crystal & symmetry & system & method & result & observed \\
\hline
Ca3Ga4Al5 & P4/mmm & - & r²SCAN & ρ 3.77 g cm⁻³; cohesive energy 3.17 eV/atom; DOS(E$_F$) 0.297 per eV per atom & - \\
TcTiCa$_2$O$_6$ & P2$_1$/c, no. 14 & - & r²SCAN & ρ 4.69 g cm⁻³; ΔE vs. competing phases 2 meV atom⁻¹; cohesive energy 6.15 eV/atom & - \\
ReRbO$_2$Cl$_4$ & P1, no. 1 & - & r²SCAN & ρ 3.70 g cm⁻³; ΔE vs. competing phases 7 meV atom⁻¹; cohesive energy 3.81 eV/atom & - \\
ZnAuCaP$_2$ & P3m1, no. 156 & - & GGA-PBEsol & ρ 6.34 g cm⁻³; DOS(E$_F$) 0.32 per eV per atom & - \\
C11b WSi$_2$ & - & - & r²SCAN & ρ 9.90 g cm⁻³; ΔE vs. competing phases -101 meV atom⁻¹; cohesive energy 6.08 eV/atom; DOS(E$_F$) 0.06 per eV per atom & density = 9.86 g/cm³ \\
CsCl & F-43m & - & GGA-PBE & ρ 2.34 g cm⁻³; ΔE vs. competing phases 84 meV atom⁻¹; cohesive energy 3.00 eV/atom & CsCl (Pm-3m): cohesive energy = 3.27 eV per atom; CsCl (cubic, Pm-3m): density = 3.97 g/cm³ \\
Ni$_2$RbSe$_2$ & I4/mmm, no. 139 & - & r²SCAN & ρ 5.63 g cm⁻³; ΔE vs. competing phases 54 meV atom⁻¹; cohesive energy 3.65 eV/atom; DOS(E$_F$) 0.62 per eV per atom & - \\
Pd$_2$B & Pnnm, no. 58 & - & r2SCAN+rVV10 & ρ 9.87 g cm⁻³; ΔE vs. competing phases -21 meV atom⁻¹; cohesive energy 5.34 eV/atom; DOS(E$_F$) 0.25 per eV per atom & density = 9.93 g/cm³ (anti-CaCl2 type, calculated from lattice constants, X-ray) \\
Al$_3$Sc$_5$O$_{12}$ & Ia-3d, no. 230 & - & r²SCAN & ρ 3.83 g cm⁻³; ΔE vs. competing phases 84 meV atom⁻¹; cohesive energy 6.82 eV/atom & - \\
YAuO2 & P63/mmc & - & GGA-PBE & ρ 7.84 g cm⁻³; ΔE vs. competing phases 39 meV atom⁻¹; cohesive energy 5.62 eV/atom & - \\
GdKGeSe$_4$ & P2$_1$, no. 4 & - & r2SCAN+rVV10 & ρ 4.91 g cm⁻³; ΔE vs. competing phases -20 meV atom⁻¹; cohesive energy 4.17 eV/atom & - \\
Cs$_3$AsO$_4$ & I-42m, no. 121 & - & r²SCAN & ρ 4.57 g cm⁻³; ΔE vs. competing phases 67 meV atom⁻¹; cohesive energy 3.83 eV/atom & - \\
CsLuS2 & R-3m & - & r2SCAN+rVV10 & ρ 5.66 g cm⁻³; cohesive energy 5.00 eV/atom & - \\
CdCs$_2$Te$_2$ & Ibam, no. 72 & - & r2SCAN+rVV10 & ρ 4.69 g cm⁻³; ΔE vs. competing phases -42 meV atom⁻¹; cohesive energy 2.67 eV/atom & - \\
Rh$_2$TiMg & Fm-3m, no. 225 & - & r²SCAN & ρ 7.97 g cm⁻³; ΔE vs. competing phases 10 meV atom⁻¹; cohesive energy 5.15 eV/atom; DOS(E$_F$) 0.14 per eV per atom & - \\
CrSr$_2$O$_3$ & Imm2, no. 44 & - & r2SCAN+U & ρ 5.12 g cm⁻³; ΔE vs. competing phases 18 meV atom⁻¹ & - \\
MnRbH$_3$ & P6$_3$/mmc, no. 194 & - & r2SCAN+rVV10 & ρ 3.39 g cm⁻³; cohesive energy 2.44 eV/atom & - \\
Au$_3$Sr$_8$Ba$_4$ & P-3m1, no. 164 & - & r²SCAN & ρ 4.04 g cm⁻³; cohesive energy 2.52 eV/atom & - \\
ordered K$_{0.5}$Na$_{0.5}$BiO$_2$ & C2, no. 5 & - & r²SCAN & ρ 6.33 g cm⁻³; ΔE vs. competing phases 23 meV atom⁻¹; cohesive energy 3.70 eV/atom & - \\
B2 KCl & Pm-3m & - & r2SCAN+rVV10 & ρ 2.38 g cm⁻³; ΔE vs. competing phases 30 meV atom⁻¹; cohesive energy 3.38 eV/atom & KCl (Fm-3m): cohesive energy = 3.21 eV per atom; KCl (sylvite, Fm-3m): density = 2 g/cm³ (specific gravity) \\
CrLi$_2$Se$_2$ & I-42d, no. 122 & - & r2SCAN+rVV10 & ρ 3.48 g cm⁻³; ΔE vs. competing phases 186 meV atom⁻¹; cohesive energy 3.45 eV/atom; DOS(E$_F$) 0.39 per eV per atom & - \\
SnKI$_3$ & Cmcm, no. 63 & - & r²SCAN & ρ 4.29 g cm⁻³; ΔE vs. competing phases 0 meV atom⁻¹; cohesive energy 2.58 eV/atom & - \\
PdICl & Pc & - & r2SCAN+rVV10 & ρ 5.48 g cm⁻³; ΔE vs. competing phases 35 meV atom⁻¹; cohesive energy 2.86 eV/atom & - \\
LaMnFeP2 & I-4m2 & - & r²SCAN & ρ 5.93 g cm⁻³; ΔE vs. competing phases 88 meV atom⁻¹; cohesive energy 4.68 eV/atom; DOS(E$_F$) 0.38 per eV per atom & - \\
HgOHF & Pmn2$_1$, no. 31 & - & optB86b-vdW & ρ 7.78 g cm⁻³ & - \\
beta-ErH2 & - & - & r²SCAN & ρ 8.49 g cm⁻³; ΔE vs. competing phases -26 meV atom⁻¹; DOS(E$_F$) 0.20 per eV per atom & density = 8.36 g/cm³ (fluorite) \\
IrGe & C2/m, no. 12 & non-spin-polarized & r²SCAN & ρ 13.67 g cm⁻³; cohesive energy 5.78 eV/atom; DOS(E$_F$) 0.34 per eV per atom & - \\
PdMnF$_4$ & P2, no. 3 & - & r2SCAN+U & ρ 4.94 g cm⁻³; ΔE vs. competing phases 29 meV atom⁻¹ & - \\
BeRe$_3$Mo$_3$Si$_2$ & P-62m, no. 189 & - & r²SCAN & ρ 12.46 g cm⁻³; ΔE vs. competing phases 88 meV atom⁻¹; cohesive energy 6.09 eV/atom; DOS(E$_F$) 0.57 per eV per atom & - \\
CdSO3 & Pnma, orthorhombic & - & r²SCAN & ρ 4.91 g cm⁻³; ΔE vs. competing phases 109 meV atom⁻¹; cohesive energy 3.86 eV/atom & - \\
MnNiAc$_2$O$_6$ & I4/m, no. 87 & - & r2SCAN+U & ρ 9.07 g cm⁻³ & - \\
Ir$_4$CsB$_4$ & P4$_2$/n, no. 86 & - & r²SCAN & ρ 12.82 g cm⁻³; cohesive energy 6.06 eV/atom; DOS(E$_F$) 0.31 per eV per atom & - \\